Calculated properties

C30H20Co2N6O8 (space group P-1); r2SCAN+rVV10; elastic stiffness constant C24: -1.0 GPa; elastic stiffness constant C25: -1.1 GPa; elastic stiffness constant C26: -2.9 GPa; elastic stiffness constant C34: 7.6 GPa; elastic stiffness constant C35: -2.1 GPa; elastic stiffness constant C36: -3.1 GPa
MgSc3N (space group Pm-3m); r²SCAN; elastic stiffness constant C11: 151 GPa; elastic stiffness constant C12: 69.2 GPa; elastic stiffness constant C44: 84.8 GPa
La3Si2O8F (space group C2/c); r²SCAN; elastic stiffness constant C44: 50.7 GPa; elastic stiffness constant C55: 44.7 GPa; elastic stiffness constant C66: 41.6 GPa; elastic stiffness constant C15: -16.6 GPa; elastic stiffness constant C25: -5.2 GPa; elastic stiffness constant C35: -8.2 GPa
CdC7H2O6·3H2O (space group P1); r²SCAN; elastic stiffness constant C24: 8.8 GPa; elastic stiffness constant C25: -2.0 GPa; elastic stiffness constant C26: -13.7 GPa; elastic stiffness constant C34: 24.6 GPa; elastic stiffness constant C35: 3.1 GPa; elastic stiffness constant C36: -8.7 GPa